Crystal, Symmetry, System, Theory, Remark, Result
yavapaiite-type BaZr(PO4)2, -, n-type carriers, HSE06+SOC, -, thermopower at 600 K for a doping level of 1e+18 cm⁻³ -743 μV K⁻¹; thermopower at 600 K for a doping level of 1e+19 cm⁻³ -545 μV K⁻¹; thermopower at 600 K for a doping level of 1e+20 cm⁻³ -346 μV K⁻¹; thermopower at 600 K for a doping level of 1e+21 cm⁻³ -148 μV K⁻¹
BaMgSi, No. 62, n-type carriers, HSE06+SOC, -, thermopower at 600 K for a doping level of 1e+18 cm⁻³ -30 μV K⁻¹; thermopower at 600 K for a doping level of 1e+19 cm⁻³ -309 μV K⁻¹; thermopower at 600 K for a doping level of 1e+20 cm⁻³ -174 μV K⁻¹; thermopower at 600 K for a doping level of 1e+21 cm⁻³ -69 μV K⁻¹
Ga2SiSe, No. 122, valence-band holes, HSE06+SOC, -, thermopower at 600 K for a doping level of 1e+18 cm⁻³ 642 μV K⁻¹; thermopower at 600 K for a doping level of 1e+19 cm⁻³ 445 μV K⁻¹; thermopower at 600 K for a doping level of 1e+20 cm⁻³ 257 μV K⁻¹; thermopower at 600 K for a doping level of 1e+21 cm⁻³ 104 μV K⁻¹
La3Y13O24, No. 5, valence-band holes, r2SCAN+SOC, -, thermopower at 600 K for a doping level of 1e+18 cm⁻³ 727 μV K⁻¹; thermopower at 600 K for a doping level of 1e+19 cm⁻³ 528 μV K⁻¹; thermopower at 600 K for a doping level of 1e+20 cm⁻³ 330 μV K⁻¹; thermopower at 600 K for a doping level of 1e+21 cm⁻³ 132 μV K⁻¹
AgBiTe2, R-3m, holes, r2SCAN+SOC, "The undoped crystal's own electrons and holes change the coefficient by 10 μV/K or more up to 10²⁰ per cm³ at 300 K, up to 10²⁰ at 600 K and up to 10²¹ at 900 K, and the second set's often at heavier doping and lower temperature too. Those values hang on the overlap, and on giving electrons and holes the same relaxation time. r2SCAN can close a real gap. HSE06 gives these bands a gap of 0.15 eV", thermopower at 600 K for a doping level of 1e+18 cm⁻³ 24 μV K⁻¹; thermopower at 600 K for a doping level of 1e+19 cm⁻³ 33 μV K⁻¹; thermopower at 600 K for a doping level of 1e+20 cm⁻³ 104 μV K⁻¹; thermopower at 600 K for a doping level of 1e+21 cm⁻³ 99 μV K⁻¹
costibite cobalt sulfoantimonide, -, n-type carriers, r2SCAN+SOC, "The undoped crystal's own electrons and holes change the coefficient by 10 μV/K or more up to 10²⁰ per cm³ at 300 K, up to 10²⁰ at 600 K and up to 10²¹ at 900 K, and the second set's often at heavier doping and lower temperature too. Those values, of which some even have their sign reversed, hang on the overlap, and on giving electrons and holes the same relaxation time. r2SCAN can close a real gap. HSE06 gives these bands a gap of 0.58 eV", thermopower at 600 K for a doping level of 1e+18 cm⁻³ 8 μV K⁻¹; thermopower at 600 K for a doping level of 1e+19 cm⁻³ 2 μV K⁻¹; thermopower at 600 K for a doping level of 1e+20 cm⁻³ -57 μV K⁻¹; thermopower at 600 K for a doping level of 1e+21 cm⁻³ -112 μV K⁻¹
distrontium stannate, No. 138, valence-band holes, r2SCAN+SOC, "The holes are so heavy that they may hop rather than move in bands, which the calculation assumes", thermopower at 600 K for a doping level of 1e+18 cm⁻³ 817 μV K⁻¹; thermopower at 600 K for a doping level of 1e+19 cm⁻³ 618 μV K⁻¹; thermopower at 600 K for a doping level of 1e+20 cm⁻³ 420 μV K⁻¹; thermopower at 600 K for a doping level of 1e+21 cm⁻³ 226 μV K⁻¹
monoclinic digallium trisulfide, No. 9, valence-band holes, HSE06+SOC, -, thermopower at 600 K for a doping level of 1e+18 cm⁻³ 692 μV K⁻¹; thermopower at 600 K for a doping level of 1e+19 cm⁻³ 493 μV K⁻¹; thermopower at 600 K for a doping level of 1e+20 cm⁻³ 298 μV K⁻¹; thermopower at 600 K for a doping level of 1e+21 cm⁻³ 122 μV K⁻¹
PbAl2S4, No. 66, n-type carriers, r2SCAN+SOC, -, thermopower at 600 K for a doping level of 1e+18 cm⁻³ -620 μV K⁻¹; thermopower at 600 K for a doping level of 1e+19 cm⁻³ -423 μV K⁻¹; thermopower at 600 K for a doping level of 1e+20 cm⁻³ -230 μV K⁻¹; thermopower at 600 K for a doping level of 1e+21 cm⁻³ -80 μV K⁻¹
LuSBr, No. 59, valence-band holes, HSE06+SOC, -, thermopower at 600 K for a doping level of 1e+18 cm⁻³ 586 μV K⁻¹; thermopower at 600 K for a doping level of 1e+19 cm⁻³ 390 μV K⁻¹; thermopower at 600 K for a doping level of 1e+20 cm⁻³ 210 μV K⁻¹; thermopower at 600 K for a doping level of 1e+21 cm⁻³ 90 μV K⁻¹
BaZn(CO3)F2, P63/m, holes, r2SCAN+SOC, "The holes are so heavy that they may hop rather than move in bands, which the calculation assumes", thermopower at 600 K for a doping level of 1e+18 cm⁻³ 864 μV K⁻¹; thermopower at 600 K for a doping level of 1e+19 cm⁻³ 666 μV K⁻¹; thermopower at 600 K for a doping level of 1e+20 cm⁻³ 467 μV K⁻¹; thermopower at 600 K for a doping level of 1e+21 cm⁻³ 265 μV K⁻¹
actinium oxychloride, No. 129, valence-band holes, HSE06+SOC, -, thermopower at 600 K for a doping level of 1e+18 cm⁻³ 844 μV K⁻¹; thermopower at 600 K for a doping level of 1e+19 cm⁻³ 645 μV K⁻¹; thermopower at 600 K for a doping level of 1e+20 cm⁻³ 447 μV K⁻¹; thermopower at 600 K for a doping level of 1e+21 cm⁻³ 248 μV K⁻¹
Ba3Si4, P42/mnm, electrons, HSE06+SOC, -, thermopower at 600 K for a doping level of 1e+18 cm⁻³ -197 μV K⁻¹; thermopower at 600 K for a doping level of 1e+19 cm⁻³ -281 μV K⁻¹; thermopower at 600 K for a doping level of 1e+20 cm⁻³ -170 μV K⁻¹; thermopower at 600 K for a doping level of 1e+21 cm⁻³ -79 μV K⁻¹
orthorhombic copper germanium selenide, No. 44, n-type carriers, r2SCAN+SOC, "The undoped crystal's own electrons and holes change the coefficient by 10 μV/K or more up to 10²⁰ per cm³ at 300 K, up to 10²⁰ at 600 K and up to 10²¹ at 900 K, and the second set's often at heavier doping and lower temperature too. Those values, of which some even have their sign reversed, hang on the overlap, and on giving electrons and holes the same relaxation time. r2SCAN can close a real gap", thermopower at 600 K for a doping level of 1e+18 cm⁻³ -8 μV K⁻¹; thermopower at 600 K for a doping level of 1e+19 cm⁻³ -9 μV K⁻¹; thermopower at 600 K for a doping level of 1e+20 cm⁻³ -17 μV K⁻¹; thermopower at 600 K for a doping level of 1e+21 cm⁻³ -45 μV K⁻¹
Cu2ZrTeSe2, No. 12, valence-band holes, r2SCAN+SOC, "The undoped crystal's own electrons and holes change the coefficient by 10 μV/K or more up to 10¹⁸ per cm³ at 300 K, up to 10¹⁹ at 600 K and up to 10²⁰ at 900 K, and the second set's often at heavier doping and lower temperature too. Those values hang on the gap, and on giving electrons and holes the same relaxation time. r2SCAN usually makes a gap too narrow. HSE06 gives these bands a gap of 0.57 eV", thermopower at 600 K for a doping level of 1e+18 cm⁻³ 127 μV K⁻¹; thermopower at 600 K for a doping level of 1e+19 cm⁻³ 207 μV K⁻¹; thermopower at 600 K for a doping level of 1e+20 cm⁻³ 112 μV K⁻¹
Pt3In2, P63/mmc, electrons, r2SCAN+SOC, "The undoped crystal's own electrons and holes change the coefficient by 10 μV/K or more up to 10²¹ per cm³ at 300 K, up to 10²¹ at 600 K and up to 10²¹ at 900 K, and the second set's often at heavier doping and lower temperature too. Those values, of which some even have their sign reversed, hang on the overlap, and on giving electrons and holes the same relaxation time", thermopower at 600 K for a doping level of 1e+18 cm⁻³ 0 μV K⁻¹; thermopower at 600 K for a doping level of 1e+19 cm⁻³ 0 μV K⁻¹; thermopower at 600 K for a doping level of 1e+20 cm⁻³ -3 μV K⁻¹; thermopower at 600 K for a doping level of 1e+21 cm⁻³ -27 μV K⁻¹
Sn2TeSe6, No. 12, valence-band holes, r2SCAN+SOC, "The undoped crystal's own electrons and holes change the coefficient by 10 μV/K or more up to 10¹⁹ per cm³ at 600 K and up to 10²⁰ at 900 K, and the second set's often at heavier doping and lower temperature too. Those values, of which some even have their sign reversed, hang on the gap, and on giving electrons and holes the same relaxation time. r2SCAN usually makes a gap too narrow. HSE06 gives these bands a gap of 0.58 eV", thermopower at 600 K for a doping level of 1e+18 cm⁻³ -14 μV K⁻¹; thermopower at 600 K for a doping level of 1e+19 cm⁻³ 296 μV K⁻¹; thermopower at 600 K for a doping level of 1e+20 cm⁻³ 220 μV K⁻¹; thermopower at 600 K for a doping level of 1e+21 cm⁻³ 64 μV K⁻¹
LiNbO3-type zinc tin trioxide, No. 161, n-type carriers, r2SCAN+SOC, -, thermopower at 600 K for a doping level of 1e+18 cm⁻³ -393 μV K⁻¹; thermopower at 600 K for a doping level of 1e+19 cm⁻³ -204 μV K⁻¹; thermopower at 600 K for a doping level of 1e+20 cm⁻³ -66 μV K⁻¹
diamond-cubic Ge, Fd-3m, holes, HSE06+SOC, -, thermopower at 600 K for a doping level of 1e+18 cm⁻³ 507 μV K⁻¹; thermopower at 600 K for a doping level of 1e+19 cm⁻³ 317 μV K⁻¹; thermopower at 600 K for a doping level of 1e+20 cm⁻³ 147 μV K⁻¹
rucklidgeite (PbBi2Te4), -, n-type carriers, r2SCAN+SOC, "The undoped crystal's own electrons and holes change the coefficient by 10 μV/K or more up to 10¹⁸ per cm³ at 300 K, up to 10¹⁹ at 600 K and up to 10²⁰ at 900 K, and the second set's often at heavier doping and lower temperature too. Those values, of which some even have their sign reversed, hang on the gap, and on giving electrons and holes the same relaxation time. r2SCAN usually makes a gap too narrow. HSE06 gives these bands a gap of 0.11 eV", thermopower at 600 K for a doping level of 1e+18 cm⁻³ 43 μV K⁻¹; thermopower at 600 K for a doping level of 1e+19 cm⁻³ -29 μV K⁻¹; thermopower at 600 K for a doping level of 1e+20 cm⁻³ -90 μV K⁻¹
NaPrTiO4, No. 129, n-type carriers, HSE, -, thermopower at 600 K for a doping level of 1e+18 cm⁻³ -621 μV K⁻¹; thermopower at 600 K for a doping level of 1e+19 cm⁻³ -423 μV K⁻¹; thermopower at 600 K for a doping level of 1e+20 cm⁻³ -225 μV K⁻¹; thermopower at 600 K for a doping level of 1e+21 cm⁻³ -52 μV K⁻¹
Ba3Sc2TeO9, No. 186, n-type carriers, HSE06+SOC, -, thermopower at 600 K for a doping level of 1e+18 cm⁻³ -559 μV K⁻¹; thermopower at 600 K for a doping level of 1e+19 cm⁻³ -362 μV K⁻¹; thermopower at 600 K for a doping level of 1e+20 cm⁻³ -175 μV K⁻¹; thermopower at 600 K for a doping level of 1e+21 cm⁻³ -44 μV K⁻¹
HoHO, F-43m, electrons, HSE, -, thermopower at 600 K for a doping level of 1e+18 cm⁻³ -686 μV K⁻¹; thermopower at 600 K for a doping level of 1e+19 cm⁻³ -488 μV K⁻¹; thermopower at 600 K for a doping level of 1e+20 cm⁻³ -294 μV K⁻¹; thermopower at 600 K for a doping level of 1e+21 cm⁻³ -126 μV K⁻¹
witherite (barium carbonate), No. 62, n-type carriers, r2SCAN+SOC, -, thermopower at 600 K for a doping level of 1e+18 cm⁻³ -574 μV K⁻¹; thermopower at 600 K for a doping level of 1e+19 cm⁻³ -377 μV K⁻¹; thermopower at 600 K for a doping level of 1e+20 cm⁻³ -190 μV K⁻¹; thermopower at 600 K for a doping level of 1e+21 cm⁻³ -57 μV K⁻¹